Simulation summary

Compound & Space group & Theory & Energy above hull (E_hull) [meV per atom] & Cohesive energy [eV atom⁻¹] & Electronic density of states at the Fermi level N(E_F) [per eV per atom] & Bare Sommerfeld coefficient [mJ/(mol K²)] & Volumetric mass density [g/cm3] & Formation energy with SOC [eV atom⁻¹] \\
\hline
intermetallic NiPtCuIn & F-43m & r2SCAN & 119 & 4.35 & 0.45 & 4.20 & 12.67 & -0.183 \\
intermetallic Sr₃Ir₂In₂ & Pbcm & r2SCAN & 44 & 3.93 & 0.39 & 6.37 & 7.62 & -0.426 \\